DFT results

monoclinic ZrO2 (P21/c), Ge on Zr's site next to a vacancy of O | HSE06 | binding energy E$_{b}$ (positive = bound) for (Ge$_{\mathrm{Zr}}$-v$_{\mathrm{O}}$)$^{••}$ formed from Ge$_{\mathrm{Zr}}^{×}$ + v$_{\mathrm{O}}^{••}$: 0.82 eV | binding energy E$_{b}$ (positive = bound) for (Ge$_{\mathrm{Zr}}$-v$_{\mathrm{O}}$)$^{×}$ formed from Ge$_{\mathrm{Zr}}$′′ + v$_{\mathrm{O}}^{••}$: 2.12 eV | binding energy E$_{b}$ (positive = bound) for (Ge$_{\mathrm{Zr}}$-v$_{\mathrm{O}}$)′ formed from Ge$_{\mathrm{Zr}}$′′ + v$_{\mathrm{O}}^{•}$: 1.60 eV | binding energy E$_{b}$ (positive = bound) for (Ge$_{\mathrm{Zr}}$-v$_{\mathrm{O}}$)′′ formed from Ge$_{\mathrm{Zr}}$′′ + v$_{\mathrm{O}}^{×}$: 1.05 eV
monoclinic hafnium oxide, In-Sc pair (InHf–ScHf) | PBE0 | binding energy E$_{b}$ (positive = bound) for (In$_{\mathrm{Hf}}$-Sc$_{\mathrm{Hf}}$)$^{×}$ formed from In$_{\mathrm{Hf}}^{×}$ + Sc$_{\mathrm{Hf}}^{×}$: 0.21 eV | binding energy E$_{b}$ (positive = bound) for (In$_{\mathrm{Hf}}$-Sc$_{\mathrm{Hf}}$)′ formed from In$_{\mathrm{Hf}}^{×}$ + Sc$_{\mathrm{Hf}}$′: 0.18 eV | binding energy E$_{b}$ (positive = bound) for (In$_{\mathrm{Hf}}$-Sc$_{\mathrm{Hf}}$)′′ formed from In$_{\mathrm{Hf}}$′ + Sc$_{\mathrm{Hf}}$′: -0.17 eV
α-quartz silica, C-Li pair (C$_{\mathrm{O}}$–Li$_{\mathrm{i}}$) | r²SCAN | binding energy E$_{b}$ (positive = bound) for (C$_{\mathrm{O}}$-Li$_{\mathrm{i}}$)$^{×}$ formed from C$_{\mathrm{O}}$′ + Li$_{\mathrm{i}}^{•}$: 1.69 eV | binding energy E$_{b}$ (positive = bound) for (C$_{\mathrm{O}}$-Li$_{\mathrm{i}}$)′ formed from C$_{\mathrm{O}}$′′ + Li$_{\mathrm{i}}^{•}$: 3.05 eV
4H-silicon carbide, Al-vacancy pair (AlSi–VSi) | HSE06 (remark: Al_Si–v_Si can rearrange into a lower defect; v_Si can rearrange into a lower defect) | binding energy E$_{b}$ (positive = bound) for (Al$_{\mathrm{Si}}$-v$_{\mathrm{Si}}$)′′ formed from Al$_{\mathrm{Si}}$′ + v$_{\mathrm{Si}}$′: -0.54 eV | binding energy E$_{b}$ (positive = bound) for (Al$_{\mathrm{Si}}$-v$_{\mathrm{Si}}$)′′′ formed from Al$_{\mathrm{Si}}$′ + v$_{\mathrm{Si}}$′′: -0.82 eV
corundum (alumina), La-Si pair (LaAl–SiAl) | PBE0 (remark: some electrons of La_Al–Si_Al(-3) may be the host's own; some electrons of Si_Al(-3) may be the host's own) | binding energy E$_{b}$ (positive = bound) for (La$_{\mathrm{Al}}$-Si$_{\mathrm{Al}}$)′′′ formed from La$_{\mathrm{Al}}^{×}$ + Si$_{\mathrm{Al}}$′′′: 1.14 eV
h-boron nitride, Al-vacancy pair (AlB–VB) | PBE0 (remark: Al_B–v_B(0) has rearranged away from the named sites; v_B can rearrange into a lower defect) | binding energy E$_{b}$ (positive = bound) for (Al$_{\mathrm{B}}$-v$_{\mathrm{B}}$)$^{×}$ formed from Al$_{\mathrm{B}}^{×}$ + v$_{\mathrm{B}}^{×}$: 2.74 eV
HZO (Pc), Sc-W pair (ScHf–WHf), an ordered alloy | r²SCAN (remark: some electrons of Sc_Hf–W_Hf(-5) may be the host's own; some electrons of W_Hf(-4) may be the host's own) | binding energy E$_{b}$ (positive = bound) for (Sc$_{\mathrm{Hf}}$-W$_{\mathrm{Hf}}$)′′′′′ formed from Sc$_{\mathrm{Hf}}$′ + W$_{\mathrm{Hf}}$′′′′: -0.37 eV
hexagonal gallium nitride, In-Sc pair (InGa–ScGa) | HSE06 | binding energy E$_{b}$ (positive = bound) for (In$_{\mathrm{Ga}}$-Sc$_{\mathrm{Ga}}$)$^{×}$ formed from In$_{\mathrm{Ga}}^{×}$ + Sc$_{\mathrm{Ga}}^{×}$: 0.00 eV
2H-aluminum nitride, Ge-vacancy pair (GeAl–VN) | HSE06 | binding energy E$_{b}$ (positive = bound) for p-type limit, E$_{F}$ = E$_{v}$: -1.74 eV | binding energy E$_{b}$ (positive = bound) for E$_{F}$ = E$_{v}$ + E$_{g}$/2: 0.00 eV | binding energy E$_{b}$ (positive = bound) for neutral pair from neutral constituents: 3.06 eV